Calculated properties

Formula  Space group  Theory  Cell volume (Z = 4) [Å³]
fluorite-type titanium hydride  -  r²SCAN  85.56
CoO₆Pr₂Ti  Fm3̄m  SevenNet-l3i5 (machine-learned potential)  484.3